Simulation summary

r2SCAN predicts that CuScS2 [C2/m, monoclinic] has an energy above hull of 0.0 meV/atom, a cohesive energy of 4.95 eV/atom and a density of 3.95 g/cm³.
r2SCAN+U gives Li5MnO4 [P-1, triclinic] a mean Bader basin volume (Li) of 2.8 Å³, a mean Bader basin volume (Mn) of 8.8 Å³ and a mean Bader basin volume (O) of 15.6 Å³.
r2SCAN+U predicts that K2CrSnF6 [C2/m, monoclinic] has a largest spin moment within a sphere of 3.12 μB.
r2SCAN predicts that AlRuF6 [R-3, rhombohedral] has a bulk modulus of 48 GPa.